First-principles data

r2SCAN+U gives RbNiPuBr6 (space group P-31c, trigonal) a net spin moment of 0.00 μB/atom.
DFT (r2SCAN) gives Hf3Ni4As4 (space group Immm, orthorhombic) a net spin moment of 0.00 μB/atom.